Computed values

cubic ThCoSb (space group F$\bar{4}$3m, No. 216) (temperature: 300, mass of: Co, mass: 30.0) was studied in Boltzmann equation in r2SCAN, with Co's mass set to 30, where its directionally averaged κ$_L$ at 300 K from the r2SCAN phonon BTE with one element's mass altered equals 5.60 W/(m K), its lattice thermal conductivity along the most conductive direction at 300 K (BTE, r2SCAN, atomic mass of one element changed) equals 5.60 W/(m K), its lattice thermal conductivity along the least conductive direction at 300 K (BTE, r2SCAN, one element's atomic mass modified) equals 5.60 W/(m K), its r2SCAN-BTE phonon thermal conductivity anisotropy factor (highest/lowest direction) at 300 K after changing the atomic mass of one element equals 1.00, its direction-averaged κ$_L$ at 300 K without isotope scattering (r2SCAN phonon BTE, modified atomic mass for one element) equals 5.61 W/(m K) and its mean relative phonon linewidth at 300 K (BTE, r2SCAN, one element's mass changed) equals 3.90 %.